DFT results

r2SCAN with HSE06 band edges run on La3S4 in contact with 3C-SiC(110) (remark: this method failed its lab check) finished: n-type Schottky barrier = 0.70 eV, p-type Schottky barrier = 1.52 eV
r2SCAN+rVV10 with HSE06 band edges run on Ag(001) on ZnTiO3(10−14) (ilmenite structure) finished: n-type Schottky barrier = 1.10 eV